According to HSE06, the (Mg(Hf)–N(O)) defect complex in baddeleyite-type HfO₂ has a metastable (1-/0) defect level above the top of the valence band of 2.67 eV, a metastable (1-/0) defect level below the bottom of the conduction band of 3.02 eV, a metastable (2-/1-) defect level above the top of the valence band of 2.49 eV, a metastable (2-/1-) defect level below the bottom of the conduction band of 3.20 eV, a metastable (3-/2-) defect level above the top of the valence band of 2.55 eV and a metastable (3-/2-) defect level below the bottom of the conduction band of 3.14 eV.
According to r²SCAN+SOC, O₅RbSbSr₂ (Immm) has a spin splitting of the valence band of 0.00 meV, a linear spin-splitting coefficient for holes of 0.00 eV Å, a magnitude of the conduction-band spin splitting of 0.00 meV and a SOC-induced spin-splitting parameter α (conduction band) of 0.00 eV Å.
According to rVV10, ClI₂Lu (P2₁/m) (remark: doubtful) has a directionally averaged hole effective mass (harmonic mean) of 0.561 m_0.
At the r2SCAN level, C₅Hf₅Nb (C2/m) shows a K_0 of 227 GPa.